Mg$_4$Zn$_3$Ga$_4$ [No. 10] was studied in r²SCAN, where its elastic constant C$_{11}$ equals 117 GPa, its elastic constant C$_{12}$ equals 43.4 GPa, its elastic constant C$_{13}$ equals 46.2 GPa, its elastic constant C$_{22}$ equals 53.7 GPa, its elastic constant C$_{23}$ equals 50.8 GPa and its elastic constant C$_{33}$ equals 111 GPa. Nb$_2$In [No. 139] was studied in PBEsol, where its C$_{13}$ equals 100.9 GPa, its C$_{33}$ equals 191.0 GPa, its C$_{44}$ equals 85.01 GPa, its Poisson's ratio ν$_H$ in the Hill approximation equals 0.299, its v$_L$ (polycrystal) equals 5.147 km/s and its speed of sound (shear waves, polycrystal) equals 2.756 km/s. Within PBEsol, SrCa$_3$Pt$_2$Pd [No. 166] (R$\bar{3}$m-type order, 50% pairs of dissimilar atoms) is found to have a ΔE$_f$ of -0.70 eV per atom. Within rVV10, ZrTaSnS$_6$ [No. 156] is found to have a density of states within about 0.2 eV of the Fermi energy of 0.306 states/eV per atom, a Voigt–Reuss–Hill shear modulus of 24.64 GPa, an E$_{VRH}$ of 61.55 GPa, a C$_{11}$ of 132.1 GPa, a C$_{12}$ of 33.16 GPa and a C$_{13}$ of 13.28 GPa. KTl3Br4 [Cmmm] was studied in r2SCAN+rVV10, where its m$_e$* (DOS) equals 0.50 m₀, its conduction band effective density of states N$_c$ at room temperature equals 9e+18 cm⁻³, its CB1–CB2 separation equals 0.24 eV, its hole effective mass equals 0.42 m₀, its hole density-of-states effective mass equals 0.53 m₀ and its hole effective density of states (Nv) at room temperature equals 9.8e+18 cm⁻³. Within r2SCAN with HSE06 band edges, a Ni self-interstitial (Ni$_{i}$) in hexagonal perovskite barium nickel trioxide is found to have a ZPL (h⁺ capture at q = +1) of 1.95 eV, a reorganisation energy λ for hole capture by a centre of charge +1 of 0.47 eV, an average phonon energy ⟨ħω⟩ for hole trapping at a defect of charge +1 of 56 meV, a lower-bound estimate of the Huang–Rhys parameter S for hole trapping in charge state +1 of 8.4, a classical NMP hole-capture barrier (initial charge state +1) of 1.18 eV and a peak photon energy emitted if hole capture by the +1 charge state is radiative of 1.49 eV. Within r²SCAN, MgZrIrIn [F-43m] is found to have an average self-force constant of Mg of 104 N/m, an average self-force constant of Zr of 200 N/m, an average self-force constant of Ir of 134 N/m and an average self-force constant of In of 144 N/m. Within r²SCAN, Cu7MgGe8O24 [P2/m] is found to have a D$_{calc}$ of 4.89 g/cm^3, an energy above the lowest-energy combination of other phases of 36 meV per atom and a cohesive energy (E$_{coh}$) of 4.69 eV per atom. Cu$_2$SnCl$_6$ [No. 148] was studied in vdW-DF-cx (remark: doubtful), where its hole effective mass (harmonic mean over directions) equals 3.954 m₀. Within HSE06, Li$_3$CuO$_3$ [No. 136] is found to have a calculated energy band gap of 2.60 eV. Experiment gives Li3CuO3 (phase not stated) a band gap of 0.88 eV (298 K, n-type). Ca$_3$Hf$_2$ZrP$_6$ [No. 12] was studied in r²SCAN, where its unscreened Drude plasma energy equals 2.04 eV, its lowest principal unscreened plasma frequency equals 1.75 eV, its lowest plasmon excitation energy equals 17.18 eV, its solar absorptance α$_s$ (opaque) equals 59 %, its VLT (10 nm film) equals 36 % and its width of the energy range where the principal components of Re ε differ in sign equals 0.00 eV. Within r²SCAN, Au$_7$ZnIn$_2$Sb$_2$ [No. 139] is found to have an interband contribution to ε$_2$ at 0.5 eV of 98, an interband contribution to ε$_2$ at 0.75 eV of 66, an interband contribution to ε$_2$ at 1 eV of 57, an interband contribution to ε$_2$ at 1.25 eV of 42, an interband contribution to ε$_2$ at 1.5 eV of 27 and an interband contribution to ε$_2$ at 2 eV of 17.